Simulation summary

monoclinic LiVO3 (C2/c) was studied in DFT (r2SCAN), where its cell volume (Z = 8) equals 464.8 Å³ and its volume per atom equals 11.62 Å³.

cubic Ru₃Si (Fm3̄m) was studied in PET-OMat-S (machine-learned potential), where its cell volume (16 atoms) equals 218.4 Å³.

Within DFT (r2SCAN), monoclinic TiHfO₄ (P2₁/c) is found to have a cell volume (12 atoms) of 137.4 Å³.

Au (C2/m) was studied in DFT-LDA, where its cell volume equals 100.3 Å³, its number of atoms in the cell equals 6 and its volume per atom equals 16.71 Å³.

monoclinic Cr₂CuSe₄ (C2/m) was studied in r2SCAN+rVV10, where its cell volume equals 263.3 Å³ and its number of formula units Z equals 2.

Within HSEsol, rhombohedral Sn₆AuCu₃ (R3̄m) is found to have a cell volume (hexagonal axes) of 629.3 Å³ and a number of atoms in the cell of 30.

trigonal WHfC₂ (P3̄m1) was studied in DFT (PBE), where its cell volume (4 atoms) equals 47.08 Å³ and its volume per atom equals 11.77 Å³.

Within r2SCAN+rVV10, monoclinic BiSb₃Te₆ (Pm) is found to have a cell volume (Z = 1) of 334.6 Å³.

Within SevenNet-0 (machine-learned potential), rhombohedral Ge₂SiN₄ (R3m) is found to have a cell volume (hexagonal axes) of 404.6 Å³, a number of formula units Z of 6 and a volume per atom of 9.633 Å³.

TiSi3O8 (P2/m) was studied in DFT (PBE), where its cell volume equals 104.2 Å³ and its number of formula units Z equals 1.

tetragonal In₃ZrSc₄ (I4/mmm) was studied in DFT (r2SCAN), where its cell volume (Z = 2) equals 360.2 Å³.

Within hybrid DFT (HSE06), monoclinic Tl₃Cs₂Cl₅ (C2/m) is found to have a cell volume (Z = 2) of 772.0 Å³.

Within DFT (r2SCAN), hexagonal GaAgTi₄C₂ (P6₃/mmc) is found to have a cell volume (Z = 2) of 221.9 Å³.

monoclinic AlFe₂Sc₄Si₃ (P2₁/m) was studied in DFT (r2SCAN), where its cell volume equals 340.0 Å³, its number of atoms in the cell equals 20 and its volume per atom equals 17.00 Å³.

Within DFT (r2SCAN), Zr3SeS (Cmcm) is found to have a cell volume of 420.8 Å³ and a number of formula units Z of 4.

ZnAlGeN3 (P61) was studied in DFT (r2SCAN), where its cell volume equals 397.8 Å³ and its number of formula units Z equals 6.

trigonal V₂RaF₆ (P3̄1m) was studied in r2SCAN+U, where its cell volume (9 atoms) equals 152.2 Å³.

AgCd (Pm-3m) was studied in SCAN, where its cell volume equals 36.75 Å³ and its number of atoms in the cell equals 2.

monoclinic AlNaSeS (C2) was studied in DFT (PBEsol), where its cell volume (Z = 4) equals 365.4 Å³.

SrSi2 (P4132) was studied in PET-OMat-S (machine-learned potential), where its cell volume (Z = 4) equals 282.3 Å³.

rhombohedral InScY₆N₈ (R3̄m) was studied in PET-OMAD-S (machine-learned potential), where its cell volume (hexagonal axes) equals 655.5 Å³, its number of formula units Z equals 3 and its volume per atom equals 13.66 Å³.

orthorhombic Ru₂HfSe₆ (Pnnm) was studied in r2SCAN+rVV10, where its cell volume equals 365.9 Å³ and its number of atoms in the cell equals 18.

rhombohedral BaSr₂P₂O₈ (R3̄m) was studied in hybrid DFT (HSE06), where its cell volume (hexagonal axes, Z = 3) equals 524.2 Å³.

Within AM05, trigonal NbZr₂N₃ (P3̄m1) is found to have a cell volume of 68.25 Å³, a number of atoms in the cell of 6 and a volume per atom of 11.38 Å³.